compound, symmetry, system, theory, remark, result
Sc4AsSe3, I4/mmm, "(100) surface, 5.4 Å film", r2SCAN, -, E_surf 0.51 J/m^2
C8H10ClN3O, P-1, -, r²SCAN+rVV10, -, average Bader volume of C 10.3 Å^3; average Bader volume of H 4.5 Å^3; average Bader volume of O 19.8 Å^3; average Bader volume of N 13.2 Å^3; average Bader volume of Cl 34.1 Å^3
Ta5Mo4Ir, "P4/mmm, no. 123", -, r2SCAN, -, shortest Ta–Mo distance 2.75 Å; shortest Ta–Ir distance 2.79 Å
phenakite (Be2SiO4), -, -, r2SCAN, without LO-TO splitting, highest-frequency Γ mode without LO–TO splitting 1031 cm⁻¹
amorphous Si63B37 oxynitride with 52% N, -, -, r²SCAN+rVV10, a learned potential made the glass, density ρ 2.433 g/cc; E-modulus 124 GPa; mean cation coordination number 3.60; average distance between bonded atoms 1.612 Å; per-atom formation energy -1.77 eV/atom
Ba2Zn2ClF7, "P21/m, no. 11", -, r2SCAN, -, C11 91.0 GPa; C12 43.8 GPa; C13 39.6 GPa; C22 123 GPa; C23 53.2 GPa; C33 109 GPa
Ag3PSe4, "Pmn21, no. 31", -, r2SCAN, -, root mean square displacement (RMSD) of Se along the crystallographic a axis at 298 K 0.152 Å; √⟨u_b²⟩ of Se at 298 K 0.141 Å; rms thermal displacement of Se atoms parallel to c at 298 K 0.146 Å
C8H5ClN2O2, "P21/c, no. 14", -, r²SCAN+rVV10 shifted to the HSE06 gap, -, refractive index in the long-wavelength limit 1.89; optical permittivity ε_opt 3.58; refractive index n (λ = 589 nm) 1.99; long-wavelength birefringence 0.509; refractive-index anisotropy at 589 nm 0.612; Abbe coefficient 10
HfTi5Ga2O2, "Amm2, no. 38", -, PBEsol+DMFT, -, largest paramagnetic-state d-shell local moment at long times 0.190 Bohr magnetons; largest instantaneous d-shell magnetic moment 1.616 Bohr magnetons; effective mass enhancement 1.223
Zr6AuGa, "Pm-3, no. 200", -, r2SCAN, -, incompressibility 113 GPa
ScSe2, "C2/m, no. 12", -, PET-OMat-S (machine-learned potential), -, cell volume per atom 21.6 Å³ per atom
C16H10ZnN4O2, "P-1, no. 2", at 2 GPa, rVV10, -, hole effective mass (harmonic mean over directions) 1.971 m_0
ZrTiB4, P6/mmm, -, r2SCAN, -, Zr 4d electron count per atom (filled states) 3.0; centre of gravity of the occupied Zr 4d states with respect to the Fermi energy -3.68 eV; Ti 3d electron count per atom (filled states) 2.8; centre of gravity of the occupied Ti 3d states with respect to the Fermi energy -3.33 eV; B 2p electron count per atom (filled states) 2.5; centre of gravity of the occupied B 2p states with respect to the Fermi energy -5.06 eV
Gd7LuO12, "I212121, no. 24", -, r²SCAN and HSE06, -, optical permittivity ε_opt 3.73; ionic contribution to the dielectric constant 10.5; optical refractive index 1.93; Δn 0.001; reflectivity below the band gap 0.101; electronic part of the polarisability (αel) 35.3 Å³ per formula unit
SbOF3, "P212121, no. 19", -, r2SCAN, -, magnitude of e²qQ/h at the O site 9.33 MHz; highest nuclear quadrupole resonance frequency of oxygen 2.69 MHz
Zr6Pd16Al7, Fm-3m, -, r2SCAN, -, imaginary part of the interband dielectric function at 3 eV 12; imaginary part of the interband dielectric function at 5 eV 6.3
double perovskite Ba2YSbO6, Fm-3m, electrons, r²SCAN with spin–orbit coupling, -, "Seebeck coefficient (1e+18 cm⁻³ doping, 300 K) -389 μV/K; Seebeck coefficient (1e+19 cm⁻³ doping, 300 K) -202 μV/K; Seebeck coefficient (1e+20 cm⁻³ doping, 300 K) -98 μV/K; Seebeck coefficient (1e+21 cm⁻³ doping, 300 K) -40 μV/K"
Cu3O2(AsF6), "C2/m, no. 12", "(110) face, top layer half a plane of F, then O, 2 Cu, O, F and F", r²SCAN+rVV10, -, work function 6.22 eV
Ag2NiCrF7 weberite, -, -, r²SCAN+U, -, Ni local moment -1.74 Bohr magnetons; Cr local moment 2.39 Bohr magnetons
VTiSiC3, "P3m1, no. 156", -, r2SCAN, -, minimum optical phonon frequency ω_min at the Γ point (imaginary modes negative) 107.8 cm⁻¹
InAlP (In fraction 0.4375)/AlGaAs (Al fraction 0.75) heterojunction (substrate: Al0.75Ga0.25As(110)), -, -, HSE06 with spin–orbit coupling, -, valence-band edge of In0.4375Al0.5625P above that of Al0.75Ga0.25As -0.389 eV; computed band gap of In0.4375Al0.5625P 2.195 eV; computed band gap of Al0.75Ga0.25As 1.975 eV
CuPtSbS2, "Cmc21, no. 36", -, r2SCAN, -, cell volume per atom 19.1 Å³ per atom
amorphous Si50P26B24 oxide, -, -, r²SCAN+rVV10, a learned potential made the glass; the cells have voids; this method failed its lab check; its conductivities tend to be low, harmonic (Allen-Feldman) thermal conductivity at 600 K 0.936 W/(m·K)
Sc8CuC4, I4/m, -, r2SCAN, -, cell volume per atom 16.8 Å³ per atom
ErCoIn5, "P4/mmm, no. 123", -, r2SCAN, -, N(EF) 0.32 per eV per atom
SrBi2Ta2O9, I4/mmm, electrons, r²SCAN with spin–orbit coupling, -, "Seebeck coefficient (1e+18 cm⁻³ doping, 900 K) -663 μV/K; Seebeck coefficient (1e+19 cm⁻³ doping, 900 K) -465 μV/K; Seebeck coefficient (1e+20 cm⁻³ doping, 900 K) -269 μV/K; Seebeck coefficient (1e+21 cm⁻³ doping, 900 K) -91 μV/K"
BaHgSe2, "Pmc21, no. 26", "missing Hg atom (v_Hg), site 2b at 0.5 0.14 0.51", r²SCAN+rVV10 with HSE06 band edges, -, E(2+/1−) - E_VBM 0.53 eV; E_CBM - E(2+/1−) 1.04 eV; E(1−/2−) - E_VBM 0.77 eV; E_CBM - E(1−/2−) 0.79 eV
CsKMn2Cl6, "C2/c, no. 15", -, r²SCAN+U+rVV10, -, average electron effective mass 0.62 m_0
thortveitite-type In2Ge2O7, "C2/m, no. 12", -, r2SCAN, -, shortest Ge–O distance 1.73 Å; shortest In–O distance 2.13 Å
Hf4CoN2, Cmcm, -, r2SCAN, -, shortest Hf–N distance 2.23 Å; shortest Hf–Co distance 2.53 Å
BaBiSbO6, "P-31c, no. 163", Nd incorporated on the Bi sublattice (Nd_Bi), HSE06, 4f levels left out, E_CBM - E(1−/2−) 1.46 eV
Ta2RhC, "R-3m, no. 166", -, r2SCAN, -, interband ε2 averaged over 800–2500 nm 45